Simulation summary

TaS5 (P21/m)
functional: r2SCAN+rVV10
plasma frequency: 2.67 eV
√⟨v_F²⟩: 4.63 ×10⁵ m/s
interconnect figure of merit ρλ: 33.4 ×10⁻¹⁶ Ω m²
lowest plasma frequency ωp: 0.81 eV
plasma frequency along the direction where it is highest: 4.26 eV
product of bulk resistivity and mean free path (ρ0λ) along the optimal axis: 13.1 ×10⁻¹⁶ Ω m²